Compound & Space group & Method & Result \\
\hline
LaNiZn2Al & Imm2 & r²SCAN & unscreened Drude plasma frequency ħω_p 5.02 eV; minimum unscreened ħω_p over polarizations 3.98 eV; lowest plasmon excitation energy 13.16 eV; plasmonic quality factor −ε1/ε2 at 633 nm 0.32; opaque-surface solar absorptance α_sol 34 %; visible transmittance T_vis at a film thickness of 10 nm 29 % \\
monoclinic ordered Cu2Ga0.5Al0.5 & #12 & r²SCAN & unscreened Drude plasma frequency ħω_p 8.12 eV; minimum unscreened ħω_p over polarizations 7.31 eV; lowest plasmon excitation energy 15.80 eV; plasmonic quality factor −ε1/ε2 at 633 nm 0.77; opaque-surface solar absorptance α_sol 25 %; visible transmittance T_vis at a film thickness of 10 nm 27 % \\
orthorhombic rubidium lead fluoride RbPb2F7 & #65 & r²SCAN & unscreened Drude plasma frequency ħω_p 2.44 eV; minimum unscreened ħω_p over polarizations 1.56 eV; lowest plasmon excitation energy 2.06 eV; interband transition threshold 4.72 eV; optical transparency window width ΔE above the plasmon 2.67 eV; opaque-surface solar absorptance α_sol 67 % \\
La3Ag2Sn4 & C2/m & r²SCAN & unscreened Drude plasma frequency ħω_p 2.62 eV; minimum unscreened ħω_p over polarizations 1.89 eV; lowest plasmon excitation energy 12.00 eV; opaque-surface solar absorptance α_sol 49 %; visible transmittance T_vis at a film thickness of 10 nm 27 %; spectral width of the indefinite-permittivity range 0.00 eV \\
tetragonal La-Pd-Cu compound LaPd8Cu4 & #139 & r²SCAN & unscreened Drude plasma frequency ħω_p 3.77 eV; minimum unscreened ħω_p over polarizations 3.59 eV; lowest plasmon excitation energy 8.05 eV; plasmonic quality factor −ε1/ε2 at 633 nm 0.15; opaque-surface solar absorptance α_sol 41 %; visible transmittance T_vis at a film thickness of 10 nm 25 % \\
TaNiIrPt & I-4m2 & r²SCAN & unscreened Drude plasma frequency ħω_p 4.69 eV; minimum unscreened ħω_p over polarizations 4.27 eV; lowest plasmon excitation energy 15.72 eV; opaque-surface solar absorptance α_sol 44 %; visible transmittance T_vis at a film thickness of 10 nm 20 %; spectral width of the indefinite-permittivity range 0.00 eV \\
monoclinic Mo-Ni-Pt compound MoNi2Pt6 & #12 & r²SCAN & unscreened Drude plasma frequency ħω_p 3.44 eV; minimum unscreened ħω_p over polarizations 3.19 eV; plasmonic quality factor −ε1/ε2 at 633 nm 0.59; opaque-surface solar absorptance α_sol 27 %; visible transmittance T_vis at a film thickness of 10 nm 12 %; spectral width of the indefinite-permittivity range 0.00 eV \\
orthorhombic V-Ru-Pt compound V2Ru3Pt3 & #47 & r²SCAN & unscreened Drude plasma frequency ħω_p 4.83 eV; minimum unscreened ħω_p over polarizations 3.96 eV; plasmonic quality factor −ε1/ε2 at 633 nm 0.10; opaque-surface solar absorptance α_sol 30 %; visible transmittance T_vis at a film thickness of 10 nm 7 %; spectral width of the indefinite-permittivity range 0.00 eV \\